Formula, Space group, Theory, Result, observed
CuCd2V2O8, P-1, hybrid DFT (HSE06), max abs(m) in Cu atomic spheres 0.73 μB, -
LiLa2ReO6, P21/c, hybrid DFT (HSE06), max abs(m) in Re atomic spheres 0.89 μB, -
SrIrO4, Pbcm, hybrid DFT (HSE06), max abs(m) in Ir atomic spheres 1.00 μB; max abs(m) in O atomic spheres 0.41 μB, -
AgSn(SO4)2, R-3, hybrid DFT (HSE06), max abs(m) in Sn atomic spheres 0.24 μB, -
Y6Se2S3, R-3m, hybrid DFT (HSE06), max abs(m) in Y atomic spheres 0.13 μB, -
ilmenite-type NiMnO3, -, hybrid DFT (HSE06), max abs(m) in Mn atomic spheres 2.59 μB; max abs(m) in Ni atomic spheres 1.68 μB, "ordered moment 2.2 μB (for Mn, neutron diffraction), ordered moment 1.8 μB (for Ni, neutron diffraction)"
MgV3O6, P1, hybrid DFT (HSE06), max abs(m) in V atomic spheres 1.46 μB, -
RbMn2PuBr8, P-3, hybrid DFT (HSE06), max abs(m) in Pu atomic spheres 4.81 μB; max abs(m) in Mn atomic spheres 4.37 μB, -
Cs2AgCl2F2, Cmce, hybrid DFT (HSE06), max abs(m) in Ag atomic spheres 0.51 μB; max abs(m) in Cl atomic spheres 0.11 μB; max abs(m) in F atomic spheres 0.11 μB, -
NaAg2AcF8, I422, hybrid DFT (HSE06), max abs(m) in Ag atomic spheres 0.62 μB, -
Cs3Sr(BO3)2, P-3m1, hybrid DFT (HSE06), max abs(m) in O atomic spheres 0.12 μB, -
Li4CrF7, F-43m, hybrid DFT (HSE06), max abs(m) in Cr atomic spheres 2.46 μB, -